Computed values

With PBE, we obtain for cubic CdS (space group F-43m, cubic) a conventional cell volume of 207.3 Å³, a number of atoms in the cell of 8 and a volume per atom of 25.91 Å³.
Calculations on AsSb5Y3Zr3 (space group Cm, monoclinic) with HSE12 yield a conventional cell volume of 621.2 Å³ and a number of formula units Z of 2.
Calculations on Al24NbO48Y7 (space group P1, triclinic) with r²SCAN yield a conventional cell volume (Z = 1) of 849.6 Å³.
With r²SCAN, we obtain for As2Fe2Li (space group P2_1, monoclinic) a conventional cell volume (10 atoms) of 184.6 Å³.
Calculations on NSe3Te4Y8 (space group R-3m, rhombohedral) with r2SCAN+rVV10 yield a conventional cell volume (hexagonal axes) of 1204 Å³ and a number of atoms in the cell of 48.
With rVV10, we obtain for C10H15N3O8 (space group P1, triclinic) a conventional cell volume of 307.2 Å³, a number of atoms in the cell of 36 and a volume per atom of 8.532 Å³.
Calculations on Cu4LaO24Sr7V4 (space group P-43m, cubic) with r²SCAN yield a conventional cell volume (40 atoms) of 455.6 Å³ and a volume per atom of 11.39 Å³.
With PBEsol, we obtain for HfSi4C5 (space group P3m1) a conventional cell volume of 113.5 Å³, a number of atoms in the cell of 10 and a volume per atom of 11.35 Å³.
Calculations on InPS3 (space group C2/m, monoclinic) with PET-OMAD-S+D3(BJ) (machine-learned potential) yield a conventional cell volume (Z = 4) of 393.2 Å³.
With PBEsol, we obtain for MoN2Y (space group Pnma, orthorhombic) a conventional cell volume of 187.0 Å³ and a number of formula units Z of 4.
With PBEsol, we obtain for ordered CoGe0.25Si0.75 (space group R3, rhombohedral) a conventional cell volume (hexagonal axes, 24 atoms) of 263.3 Å³.
With MACE-MPA-0 (machine-learned potential), we obtain for TlPbI3 (space group Cmcm) a conventional cell volume of 875.9 Å³, a number of formula units Z of 4 and a volume per atom of 43.79 Å³.
Calculations on ReAlPb (space group I4mm) with HSE06 yield a conventional cell volume (Z = 2) of 103.7 Å³.
Calculations on BaGaSi (space group Pmmm, orthorhombic) with HSE06 yield a conventional cell volume of 160.4 Å³ and a number of formula units Z of 2.
With PET-OMAD-S (machine-learned potential), we obtain for lithium niobate-type GeO3Zn a conventional cell volume (hexagonal axes, 30 atoms) of 286.4 Å³ and a volume per atom of 9.546 Å³.
Calculations on CGe9 (space group R3m, rhombohedral) with r²SCAN yield a conventional cell volume (hexagonal axes) of 621.2 Å³, a number of formula units Z of 3 and a volume per atom of 20.71 Å³.
With r²SCAN, we obtain for Mo8Pd (space group I4/mmm, tetragonal) a conventional cell volume (Z = 2) of 281.8 Å³.
Calculations on H2NiO2 (space group Cm, monoclinic) with r²SCAN yield a conventional cell volume of 148.6 Å³ and a number of formula units Z of 4.
Calculations on Ge2Ni2PdPtSi2 (space group Pm, monoclinic) with rSCAN yield a conventional cell volume (Z = 1) of 113.0 Å³.
With r²SCAN, we obtain for NiO2Pt (space group R-3m, rhombohedral) (remark: not the ground state) a conventional cell volume (hexagonal axes) of 127.7 Å³, a number of formula units Z of 3 and a volume per atom of 10.64 Å³.
With r²SCAN, we obtain for MgCuAs (space group F-43m) a conventional cell volume of 202.2 Å³ and a number of formula units Z of 4.
With HSE06, we obtain for Mg4LaSi3 (space group P4/mmm) a conventional cell volume (8 atoms) of 170.2 Å³.
With PBEsol, we obtain for Ba6KRb (space group P-6m2, hexagonal) a conventional cell volume of 503.4 Å³ and a number of formula units Z of 1.
With PBEsol, we obtain for AlFe4N2Sc (space group P-6m2, hexagonal) (remark: not the ground state) a conventional cell volume of 87.86 Å³ and a number of formula units Z of 1.